Cd2SeTe in R-3m by GGA-PBE -> cell volume V (hexagonal axes) 316.1 Å³, number of formula units Z 3, volume per atom 26.34 Å³
Ag4GeTe3 in R-3m by GGA-PBE -> cell volume V (hexagonal axes, Z = 3) 615.6 Å³
Pr2Co4Ni3B3 in P6/mmm by GGA-PBE -> cell volume V (24 atoms) 294.7 Å³, volume per atom 12.28 Å³
open-framework Si (Si24) in Cmcm by r²SCAN+rVV10 -> cell volume V (24 atoms) 518.1 Å³
PbO in Pm-3m by WC -> cell volume V (2 atoms) 31.48 Å³
Hf6CoSb2 in P-62m by r²SCAN -> cell volume V (Z = 1) 182.8 Å³
NaLaSn2(P2S6)2 in P1 by SCAN -> cell volume V (Z = 1) 464.6 Å³, volume per atom 23.23 Å³
WCuAl in Imma by BEEF-vdW -> cell volume V 164.6 Å³, number of atoms in the cell 12
ZrTi5 in P-6m2 by r²SCAN -> cell volume V (6 atoms) 109.8 Å³, volume per atom 18.30 Å³
CuGa5Se8 in P-42m by GGA-PBEsol -> cell volume V 324.0 Å³, number of atoms in the cell 14
CaY3Ir in P21/m by r²SCAN -> cell volume V 305.2 Å³, number of atoms in the cell 10, volume per atom 30.52 Å³
orthorhombic NaMnO2 by GGA-PBE -> cell volume V (Z = 2) 89.20 Å³
Sc3SbN2 in P63/mmc by r²SCAN+rVV10 -> cell volume V 177.6 Å³, number of formula units Z 2
Ag2PbO2 in C2/c by MACE-MPA-0 (machine-learned potential) -> cell volume V (Z = 4) 375.4 Å³
RbPbRhF6 in F-43m by r²SCAN -> cell volume V 529.4 Å³, number of formula units Z 4
MgTi2TaO6 in R3 by GGA-PBEsol -> cell volume V (hexagonal axes) 315.5 Å³, number of atoms in the cell 30
ordered Sn0.375Ge0.625 in P-43m by HSE -> cell volume V (8 atoms) 218.3 Å³
ZrTiCoIr in F-43m by r²SCAN -> cell volume V (Z = 4) 253.6 Å³, volume per atom 15.85 Å³
Ba2BiRuO6 in P63/mmc by r²SCAN -> cell volume V (Z = 4) 643.6 Å³
pyrite FeS2 by HSE06+D3 -> cell volume V 153.1 Å³, number of atoms in the cell 12, volume per atom 12.76 Å³
TiTaO4 in C2/m by r²SCAN+rVV10 -> cell volume V 403.2 Å³, number of atoms in the cell 36
Ti3Mo2Pt in P4/mmm by GGA-PBEsol -> cell volume V (Z = 1) 91.71 Å³, volume per atom 15.29 Å³
In2Ga2Al2N3AsP2 in P1 by r²SCAN -> cell volume V (Z = 1) 204.0 Å³
Hf4NiGe in I422 by SCAN -> cell volume V 216.3 Å³, number of atoms in the cell 12
LaIr2Si2 in P4/nmm by GGA-PBEsol -> cell volume V 172.8 Å³, number of formula units Z 2
Cu3MoO6 in P1 by r²SCAN -> cell volume V 108.8 Å³, number of formula units Z 1
TaRu in P4/mmm by MACE-MPA-0 (machine-learned potential) -> cell volume V 32.06 Å³, number of atoms in the cell 2
Ti3Sn in Pm-3n by PET-OMat-S (machine-learned potential) -> cell volume V (8 atoms) 144.5 Å³, volume per atom 18.06 Å³
LaNb2O6 in C2/m by r²SCAN -> cell volume V (18 atoms) 256.4 Å³
V2Cu in P21/m by HSE -> cell volume V 75.75 Å³, number of atoms in the cell 6
AgBSe2 in I-42d by r²SCAN -> cell volume V (Z = 4) 305.8 Å³
Ir2Co in C2/m by r²SCAN -> cell volume V (12 atoms) 159.9 Å³